Simulation summary

| Crystal | Space group | Theory | Result | observed |
|---|---|---|---|---|
| rhombohedral Ni₂Te₃ | R-3m | r2SCAN+rVV10 | E_hull 31 meV/atom; crystal binding energy relative to isolated atoms 3.67 eV per atom; D(E_F) 0.53 per eV per atom; γ_band 6.20 mJ/(mol K²); density ρ 7.76 g/cm3; formation energy with SOC -0.200 eV per atom | NiTe1.5 (alloy): density 7.87 g/cm³ (powder, X-ray density) |
| RbK2Cu2Cl7 | I4/mmm | r2SCAN+U+rVV10 | E_hull 35 meV/atom; D(E_F) 0.14 per eV per atom; γ_band 4.1 mJ/(mol K²); density ρ 3.08 g/cm3 | - |
| cubic HfCoCuGa | F-43m | DFT (r2SCAN) | E_hull 86 meV/atom; crystal binding energy relative to isolated atoms 4.77 eV per atom; D(E_F) 0.29 per eV per atom; γ_band 2.76 mJ/(mol K²); density ρ 10.84 g/cm3; formation energy with SOC -0.317 eV per atom | - |
| LaNi2Al5 | Immm | PBEsol+DMFT | Sommerfeld coefficient 6.952 mJ/(mol K²) | - |